DFT results

When sodium strontium vanadium oxide (Na2SrV3O9) [P21/c, no. 14] is calculated with r2SCAN+U, the electron density of states mass is 12 m_e, the effective density of conduction states at 300 K is 1e+21 per cm³, the distance to the next conduction band of its spin is 0.00 eV, the hole mass is 40 m_e, the hole density of states mass is 15 m_e and the effective density of valence states at 300 K is 1.5e+21 per cm³.
We ran r2SCAN+rVV10 on hafnium niobium vanadium nitride (Hf2NbVN4) [Cm, no. 8] and found that its calculated band gap is 0.00 eV.
We ran r2SCAN+rVV10 on C8H14INO2Si [P21, no. 4] and found that its bulk over shear modulus is 1.99, its longitudinal sound speed is 3.07 km/s, its transverse sound speed is 1.68 km/s, its mean sound speed is 1.88 km/s, its Debye temperature is 258 K and its minimum lattice thermal conductivity is 0.76 W/(m K).
When Zr4GeTe5 [C2/m, no. 12] is calculated with r2SCAN+rVV10, the nearest neighbours (Zr–Ge) is 2.69 Å and the nearest neighbours (Zr–Te) is 2.87 Å.
When LaAgSn [P-6m2] is calculated with r2SCAN, the states at the Fermi level per eV per atom of its element (La 5d) is 1.37, the states at the Fermi level per eV per atom of its element (La 4f) is 0.078, the states at the Fermi level per eV per atom of its element (Ag 4d) is 0.047, the states at the Fermi level per eV per atom of its element (Sn 5s) is 0.008 and the states at the Fermi level per eV per atom of its element (Sn 5p) is 0.28.
We ran r2SCAN on Zn2In2Ga intermetallic [P4/mbm, no. 127] and found that its nearest neighbours (Zn–Zn) is 2.55 Å, its nearest neighbours (Zn–Ga) is 2.70 Å and its nearest neighbours (Zn–In) is 2.86 Å.
We ran r2SCAN+rVV10 with HSE06 band edges on Pm-3m CoAl(110) on I-42d CuAlTe2(110) (remark: this method failed a lab check: a barrier's change between two metals on one substrate) and found that its electron barrier is 1.31 eV and its hole barrier is 0.803 eV.
When Rb2KLaBr6 [P21/c] is calculated with r2SCAN+rVV10, the field gradient Vzz (Rb) is -1.81 ×10²¹ V/m², the field gradient's asymmetry (Rb) is 0.72, the quadrupole coupling size (Rb) is 5.85 MHz, the highest NQR line (Rb) is 3.17 MHz, the field gradient Vzz (K) is 0.61 ×10²¹ V/m² and the field gradient's asymmetry (K) is 0.37.
We ran r2SCAN on copper beryllium silicide (CuBeSi3) [R3m, no. 160] and found that its density is 3.33 g/cm³, its energy above competing phases is 115 meV/atom, its cohesive energy is 4.28 eV/atom and its states at Fermi level is 0.18 per eV per atom.
When Rb3Mn2Br4Cl3 [Immm, no. 71] is calculated with r2SCAN+U+rVV10, the energy above hull is 10 meV/atom and the density is 3.65 g/cm³.
We ran r2SCAN+U on Ba8V7O22 [C2/m] and found that its nearest neighbours (V–O) is 1.70 Å and its nearest neighbours (Ba–O) is 2.62 Å.
We ran HSE06 on the (100) surface of Sn2Se3S [P-1] (ending in 3 Se over S, from the bulk band edges) and found that its surface ionization energy is 6.58 eV.
When lanthanum manganese ruthenium silicide (LaMnRuSi2) [I-4m2, no. 119] is calculated with r2SCAN, the electrons per atom (filled shells, Ru 4d) is 7.5, the band centre from the Fermi level (filled shells, Ru 4d) is -2.51 eV, the electrons per atom (filled shells, Si 3p) is 2.9 and the band centre from the Fermi level (filled shells, Si 3p) is -3.17 eV.
When CsCl-type LaHg is calculated with r2SCAN, the interband ε2 (0.5 eV) is 31, the interband ε2 (0.75 eV) is 37, the interband ε2 (1 eV) is 36, the interband ε2 (1.25 eV) is 32, the interband ε2 (1.5 eV) is 21 and the interband ε2 (2 eV) is 22.
When Sr2RhSb2 [C2/m] is calculated with r2SCAN+rVV10, the states at Fermi level with spin-orbit coupling is 0.62 per eV per atom.
When P4/nmm PbClF(001) on F-43m GaAs(110), fit 2 is calculated with r2SCAN+rVV10, the work of separation is 0.192 J/m², the shortest distance across is 3.50 Å and the interface dipole is 0.0370 eV.
We ran r2SCAN+U+rVV10 on VCl3 [P-1] (at 300 K) and found that its frequency below which heat is carried (50%) is 52 cm-1 and its frequency below which heat is carried (90%) is 140 cm-1.
When a selenium atom occupying a magnesium lattice site (SeMg) in antifluorite Mg2C (substitution level 1/32) is calculated with HISS, the calculated widest gap near the Fermi level is 1.469 eV and the calculated gap between filled and empty levels is 1.469 eV.
When a carbon atom occupying a phosphorus lattice site (CP) in sodium phosphide (NaP) [P212121, no. 19] (4a site at (0.11, 0.56, 0.53)) is calculated with r2SCAN with HSE06 band edges, the zero phonon line (hole capture at charge -1) is 0.90 eV, the relaxation energy (hole capture at charge -1) is 0.36 eV, the mean phonon energy (hole capture at charge -1) is 20 meV, the lower bound on the Huang Rhys factor (hole capture at charge -1) is 17.6, the classical barrier to nonradiative capture (hole capture at charge -1) is 0.20 eV and the emission peak if radiative (hole capture at charge -1) is 0.54 eV.
When manganese iron oxide (Mn2FeO5) [Cmcm, no. 63] is calculated with r2SCAN+U, the elastic constant (C44) is 84.4 GPa, the elastic constant (C55) is 78.3 GPa and the elastic constant (C66) is 41.2 GPa.
We ran r2SCAN on Ba2Y2LiAg3 intermetallic [I4mm, no. 107] and found that its formation energy is -0.17 eV/atom.
When electrons in beta-Zn2P2O7 [C2/m] is calculated with HSE06 with spin–orbit coupling, the Seebeck coefficient at 300 K (doping 1e+18 per cm³) is -386 μV/K, the Seebeck coefficient at 300 K (doping 1e+19 per cm³) is -196 μV/K and the Seebeck coefficient at 300 K (doping 1e+20 per cm³) is -60 μV/K.
When actinium cobalt manganese oxide (Ac2CoMnO6) [Fm-3m, no. 225] is calculated with HSE06, the calculated least direct gap is 2.98 eV and the calculated band gap with spin-orbit coupling is 2.04 eV.
When Zr substituting for Ta in Ba2BiTaO6 [R-3] (1 in 4) is calculated with r2SCAN, the substitution energy is 0.59 eV.